Simulation summary

1. GaN (10$\bar{1}$0) contacted by ScIn$_{3}$: r2SCAN with HSE06 band edges (remark: this method failed its lab check) barrier height Φ$_{Bn}$ 0.53 eV, barrier height Φ$_{Bp}$ 2.63 eV
2. MgZnGaAl$_{2}$ (I4mm, No. 107): GGA-PBEsol DOS near E$_{F}$ (about ±0.2 eV) 0.230 states/eV per atom, directionally averaged bare plasma frequency 6.755 eV, basal-plane Drude plasma energy ħω_p 7.654 eV, intraband plasma frequency ω$_{p}$ (E ∥ c) 4.441 eV, product of resistivity and electron mean free path, averaged over directions 12.96 10⁻¹⁶ Ω m², in-plane ρ$_{0}$ × λ (⊥ c) 10.14 10⁻¹⁶ Ω m²
3. Rb$_{4}$SeTe (P4/mmm, No. 123), lattice parameters set to K$_{4}$SeTe values: HSE calculated bandgap energy 2.88 eV
4. ScInO$_{3}$ (Pmn2$_{1}$, No. 31), lattice parameters set to YScO$_{3}$ values: evGW@r2SCAN calculated direct band gap 3.694 eV
5. CdZnTe$_{2}$ (Cm, No. 8), N on the Te site ($\mathrm{N_{Te}}$), Wyckoff position 2a (0.81, 0, 0.8): r2SCAN+rVV10 with HSE06 band edges (0/−) CTL above the VBM 0.07 eV, (0/−) CTL below the CBM 1.77 eV
6. NbNi2 (Immm): MS1 cell volume per atom 12.7 A^3/atom
7. MoNiAl2 (Fm-3m), +3% biaxial strain in the (001) plane: r²SCAN (remark: without LO-TO splitting) maximum zone-center phonon frequency (no LO-TO splitting) 323 cm-1
8. Ba$_{3}$Sr$_{4}$Au$_{2}$ (C2/m, No. 12): r²SCAN total spin magnetic moment with spin-orbit coupling 0.50 μB per formula unit
9. PuVF6 (P-1): r2SCAN+U electron effective mass 15.00 m_e
10. KTlCoI$_{4}$ (P2$_{1}$/m, No. 11): r2SCAN+U+rVV10 V$_{zz}$(K) 0.75 ×10²¹ V/m², asymmetry parameter of the electric field gradient at K 0.73, magnitude of e²qQ/h at the K site 1.09 MHz, highest-frequency K NQR line 0.591 MHz, V$_{zz}$(Tl) -4.07 ×10²¹ V/m², asymmetry parameter of the electric field gradient at Tl 0.54
11. LaH2I (P-3m1): LDA C13 9.21 GPa, C33 42.99 GPa, C44 8.53 GPa, Hill-averaged Poisson ratio 0.262
12. Ti$_{3}$Te (I$\bar{4}$, No. 82): r²SCAN C11 160 GPa, C12 124 GPa, C13 70.2 GPa, C33 203 GPa, C44 43.9 GPa, C66 57.0 GPa